Simulation summary

Compound; Symmetry; Method; per-axis rms displacement of Sr atoms from equilibrium at 298 K [Å]; per-axis rms displacement of Cd atoms from equilibrium at 298 K [Å]; per-axis rms displacement of O atoms from equilibrium at 298 K [Å]; per-axis rms displacement of S atoms from equilibrium at 298 K [Å]
CdOSSr; P63mc; r2SCAN; 0.100; 0.112; 0.102; 0.105